Calculated properties

Task: estimate the PBEsol result for Fr2MgH4 [I4/mmm].
Answer: unit cell volume (14 atoms) 273.3 Å³